DFT results

Within PBEsol, scheelite-type BaWO<sub>4</sub> [I4<sub>1</sub>/a] (remark: doubtful) is found to have a hole mass (harmonic mean over directions) of 2.859 m_e.
monoclinic Sb<sub>2</sub>P<sub>4</sub>O<sub>13</sub> [C2/c] was studied in r²SCAN+rVV10, where its exfoliation energy equals 30.0 meV/Å², its exfoliation energy equals 63 meV/atom and its exfoliation energy without relaxing the layer equals 36.0 meV/Å².